Ba4InO (space group No. 63) by optB86b-vdW -> E_form -1.07 eV per atom
CuSiAsS (space group No. 160), n-type carriers by HSE06 + SOC -> Seebeck coefficient S at T = 600 K and doping concentration 1e+18 cm⁻³ -582 uV/K, Seebeck coefficient S at T = 600 K and doping concentration 1e+19 cm⁻³ -385 uV/K, Seebeck coefficient S at T = 600 K and doping concentration 1e+20 cm⁻³ -199 uV/K, Seebeck coefficient S at T = 600 K and doping concentration 1e+21 cm⁻³ -80 uV/K
Ba2InAsS5 (space group Cmc21) by HSE06 + SOC -> relaxation-time-normalized electrical conductivity of the undoped crystal at 900 K 6.2e-05 ×10¹⁸ per Ω m s
SnTaAsO6 (space group No. 149) by HISS -> lowest optical phonon frequency at Γ (imaginary shown as negative) -234.6 1/cm
Rb2CdSiSe4 (space group No. 121), start: r²SCAN by G0W0@r2SCAN -> minimum direct G0W0 band gap (r2SCAN starting point) 4.11 eV, lowest direct bandgap relative to the fundamental bandgap (one-shot GW from r2SCAN) 0.00 eV
La6N2O2Se3S (space group No. 8) by SevenNet-0 (machine-learned potential) -> bulk elastic modulus 52 GPa
Ba8PdAu2N (space group Cmmm) by r²SCAN -> reflectivity (450 nm) 32 %, reflectivity (550 nm) 42 %, reflectivity (633 nm) 49 %, reflectivity (650 nm) 50 %
ZnMnGeO4 (space group No. 62) by r2SCAN+U -> mh* (∥ b) 14 m_e, effective mass of holes in the c direction 24 m_e, hole effective mass along [100] 31 m_e
MnPdPtNi (space group No. 47) by vdW-DF2 (remark: doubtful: it includes the strain energy of another functional's geometry) -> E_form -0.11 eV per atom
γ-disodium hexafluorozirconate by r²SCAN -> average Na Bader charge 0.91 e, average Zr Bader charge 2.87 e, average F Bader charge -0.78 e
GaAlAsSb (space group No. 156) by r²SCAN (remark: doubtful: the pseudopotential, basis or grid may have caused an error) -> lowest optical phonon frequency at Γ (imaginary shown as negative) 53.25 1/cm
Ba2CuO2Cl (space group R-3m), at 300 K by r²SCAN -> heat-carrier mean free path (median) 17 nm, median group speed of heat-conducting phonon modes 1.8 km/s, median relaxation time of heat-carrying phonons 9.1 ps
In5GaAs4Sb2 (space group Pmm2) by GGA-PBEsol -> mean atomic volume 29.3 Å3/atom
HfZnGa (space group No. 194) by r²SCAN -> 4p orbital population per Ga atom (occupied states) 2.9, EF-referenced center of mass of the occupied Ga 4p partial DOS -3.32 eV
VW6Mo5 (space group Immm) by r²SCAN -> ratio of absorption cross-section to particle volume for a small sphere suspended in water at wavelengths of 400 to 700 nm 10 μm²/μm³, ratio of absorption cross-section to particle volume for a small sphere suspended in water at wavelengths of 700 to 1350 nm 4.3 μm²/μm³
C16H24B2P2 (space group No. 2) by HSE -> theoretical band gap 5.00 eV
TiNiAs (space group No. 62) by r²SCAN -> free-carrier plasma frequency 2.1 eV, square root of the mean-square Fermi velocity 0.19 ×10⁶ m/s, N_↑(EF) + N_↓(EF) 0.65 per eV per atom, electron–phonon coupling constant λ 0.41, transport EPC parameter 0.42, median phonon energy weighted by α_tr²F(ω)/ω 18 meV
Rb8H3S (space group No. 166) by r2SCAN+rVV10 -> E_form -0.38 eV per atom
Ti4FeRh (space group P4/mmm) by r²SCAN -> shear modulus G 76.3 GPa, elastic modulus (E) 191 GPa, Poisson coefficient 0.25, density ρ 6.60 g/cm³, bulk modulus 129 GPa
CaSiP2 (space group P41212) by r²SCAN -> distance to the convex hull 14 meV per atom, cohesive energy per atom 4.19 eV per atom, density ρ 2.55 g/cm³
Sc2Rh3Zn (space group No. 164) by r²SCAN -> magnetic moment per atom 0.00 μB/atom
As2SSe2 (space group C2/m) by PET-OMAD-S+D3(BJ) (machine-learned potential) -> lowest optical phonon frequency at Γ (imaginary shown as negative) 61.71 1/cm
amorphous Sb18Se82 by r2SCAN+rVV10 (remark: a learned potential made the glass; this method failed its lab check; its conductivities tend to be low) -> κ at 300 K in the Allen-Feldman model 0.139 W/(m K), thermal diffusivity κ/(ρc) at 300 K 0.108 mm²/s
Rb3K(SeO3)2 (space group No. 164) by r²SCAN -> 4p orbital population per Rb atom (occupied states) 6.0, mean energy of the filled rubidium 4p states measured from the valence band edge -9.27 eV, 3p orbital population per K atom (occupied states) 6.0, mean energy of the filled potassium 3p states measured from the valence band edge -11.60 eV, 4p orbital population per Se atom (occupied states) 2.2, mean energy of the filled selenium 4p states measured from the valence band edge -4.39 eV
RbAm2F8 (space group No. 12) by r²SCAN -> absolute value of the spin moment μS at the Am site (SOC included) 4.83 Bohr magnetons
CaGe2O5 (space group No. 2), p-type transport by HSE06 + SOC -> Seebeck coefficient S at T = 300 K and doping concentration 1e+18 cm⁻³ 713 uV/K, Seebeck coefficient S at T = 300 K and doping concentration 1e+19 cm⁻³ 514 uV/K, Seebeck coefficient S at T = 300 K and doping concentration 1e+20 cm⁻³ 318 uV/K, Seebeck coefficient S at T = 300 K and doping concentration 1e+21 cm⁻³ 136 uV/K
RhB (space group P-6m2) by GGA-PBEsol -> ρ(300 K) 45.7 μΩ cm
η-W3Mn3C by r²SCAN -> average vibrational frequency of the tungsten atoms 134 1/cm, average vibrational frequency of the manganese atoms 232 1/cm, average vibrational frequency of the carbon atoms 650 1/cm
ZrTiGa (space group No. 129) by r²SCAN -> shear modulus G 67.6 GPa, elastic modulus (E) 171 GPa, Poisson coefficient 0.26, density ρ 6.18 g/cm³, bulk modulus 118 GPa, universal elastic anisotropy index 1.7
CaYPt2 (space group No. 225), (110) face, 7.3 Å slab by HSE -> theoretical band gap 0.00 eV
Na2AgPaCl8 (space group No. 10) by r2SCAN+rVV10 -> 4d orbital population per Ag atom (occupied states) 9.8, mean energy of the filled silver 4d states measured from the valence band edge -1.85 eV, 6d orbital population per Pa atom (occupied states) 2.5, 5f orbital population per Pa atom (occupied states) 1.6, mean energy of the filled protactinium 5f states measured from the valence band edge -3.19 eV, 3p orbital population per Cl atom (occupied states) 5.4
PrCoGa2 (space group No. 65) by r2SCAN+DMFT at 600 K with a fixed double counting, paramagnetic (remark: 4f levels left out; 4f moments left out) -> DMFT spectral gap in the paramagnetic state 0.0 eV, m*/m_band (DMFT) 1.23, γ_DMFT per f.u. 10.0 mJ/(mol K²), largest DMFT instantaneous on-site magnetic moment (z component) 1.44 Bohr magnetons, maximum single-axis long-lived local moment of the paramagnetic phase from DMFT 0.21 Bohr magnetons